First-principles data

Co<sub>5</sub>Pt<sub>4</sub>Ge (P4/m); r2SCAN; unit-cell volume (10 atoms): 133.9 Å³
La<sub>3</sub>PdGa<sub>3</sub>Ge<sub>2</sub> (P-62m); r2SCAN; unit-cell volume (Z = 1): 205.1 Å³
Pd<sub>2</sub>Cd (P6<sub>3</sub>/mmc); PET-MAD-S 1.6 (machine-learned potential); unit-cell volume (24 atoms): 411.5 Å³; volume per atom: 17.15 Å³
RuMnIr<sub>6</sub> (P4/mmm); PBEsol; unit-cell volume (Z = 1): 109.6 Å³; volume per atom: 13.70 Å³
TaVS5 (I4mm); PBEsol; unit-cell volume (14 atoms): 434.2 Å³
PdIr2S4 (P21/c); r²SCAN+rVV10; unit-cell volume (14 atoms): 233.0 Å³
Hg<sub>6</sub>S<sub>5</sub>Se (P31m); r2SCAN; unit-cell volume (Z = 1): 321.0 Å³
ordered ZnS<sub>0.75</sub>Se<sub>0.25</sub> (I4/mmm); PBEsol; unit-cell volume: 262.9 Å³; number of atoms in the cell: 16; volume per atom: 16.43 Å³
CuAgZn<sub>2</sub> (P4/mmm); r2SCAN; unit-cell volume (Z = 1): 55.88 Å³
B11 ZrAg (P4/nmm); PBEsol; unit-cell volume (Z = 2): 77.50 Å³
Ni<sub>2</sub>AuSn<sub>2</sub>Sb<sub>2</sub> (R-3m); r2SCAN; unit-cell volume (hexagonal axes, 21 atoms): 425.2 Å³; volume per atom: 20.25 Å³
CuAgCl<sub>2</sub> (P4/mmm); rev-vdW-DF2; unit-cell volume: 76.14 Å³; number of atoms in the cell: 4; volume per atom: 19.03 Å³
Ag<sub>24</sub>Sb<sub>7</sub>SiS<sub>32</sub> (Cm); r²SCANh; unit-cell volume (128 atoms): 3055 Å³
NaCl-type SrTe; PET-OMat-S+D3(BJ) (machine-learned potential); unit-cell volume: 290.5 Å³; number of atoms in the cell: 8
CdMg<sub>3</sub>Se<sub>4</sub> (R-3m); LDA; unit-cell volume (hexagonal axes): 496.0 Å³; number of formula units Z: 3
Hg<sub>3</sub>TeSe<sub>2</sub> (C2); r²SCAN+D4; unit-cell volume: 341.9 Å³; number of formula units Z: 2
β-Sn<sub>3</sub>N<sub>4</sub> (P6<sub>3</sub>/m); SevenNet-0+D3(BJ) (machine-learned potential); unit-cell volume (14 atoms): 238.5 Å³
ordered GeS<sub>0.4</sub>Se<sub>0.6</sub> (I4/mmm); BEEF-vdW; unit-cell volume: 454.5 Å³; number of atoms in the cell: 20; volume per atom: 22.72 Å³
CdHgZn6Te8 (P3m1); PET-MAD-S 1.6 (machine-learned potential); unit-cell volume: 482.4 Å³; number of formula units Z: 1
SnO2 (P42/nmc); PBE; unit-cell volume: 71.62 Å³; number of formula units Z: 2
KZr<sub>2</sub>OTe<sub>2</sub> (P4/mmm); r²SCAN+rVV10; unit-cell volume (Z = 1): 157.0 Å³
Cd<sub>2</sub>SSe (P4/nmm); SevenNet-l3i5 (machine-learned potential); unit-cell volume: 179.0 Å³; number of formula units Z: 2; volume per atom: 22.38 Å³
K<sub>5</sub>PH<sub>2</sub> (P4/mmm); PBE+D3; unit-cell volume (Z = 1): 261.6 Å³
TlInP2Se6 (P-1); HSE06 (remark: it relaxed far from the starting structure); unit-cell volume (20 atoms): 605.6 Å³